tetragonal RuCuO₄ (#88) by r2SCAN+U+rVV10 → reflection dip wavelength λ_dip 440 nm, reflectance at the dip minimum 27 %
cubic AlIn₃As₄ (#215), temperature: 300 by r2SCAN+rVV10 → κph ∥ c (300 K, BTE, r2SCAN) 16.81 W/mK
orthorhombic RhYO₃ (#62) by DFT-r2SCAN → smallest energy separation to the next band among states near the valence band maximum 0.00 eV, mh* along the lightest direction 1.70 m_e, largest principal effective mass of holes 3.86 m_e, magnitude of the exchange splitting of the valence band edge 0.00 eV, splitting between the top two valence bands at the VBM 0.14 eV
PdSiP (C2/m) by DFT-r2SCAN → DOS at the Fermi level 0.084 per eV per atom
monoclinic Np₂LiRb₂S₆ (#12) by r2SCAN+rVV10 → distance to the convex hull 82 meV/atom, cohesive energy (E_coh) 4.48 eV per atom, density 4.48 g/cc, formation energy with SOC -1.622 eV per atom
orthorhombic Mg₃La₃Ca₂ (#71) by DFT-r2SCAN → product of resistivity and electron mean free path along the least favourable axis 62.0 ×10⁻¹⁶ Ω m², degree of transport spin polarisation 3 %
triclinic SrGa₂P₄O₁₄ (#2), electron transport by HSE06 + spin-orbit coupling → S (600 K, doping 1e+18 cm⁻³) -494 μV K⁻¹, S (600 K, doping 1e+19 cm⁻³) -299 μV K⁻¹, S (600 K, doping 1e+20 cm⁻³) -125 μV K⁻¹
cubic Pt₂Cm₂O₇ (#227) by DFT-r2SCAN → formation enthalpy -2.06 eV per atom